First-principles data

Task: estimate the r2SCAN result for Mg2FePd9 [P4/mmm].
Answer: ΔE_hull 11 meV/atom, atomisation energy per atom 4.11 eV per atom, N(EF) 0.84 per eV per atom, Sommerfeld parameter γ from the bare DOS at EF 23.8 mJ/(mol K²) and volumetric mass density 9.85 g/cm3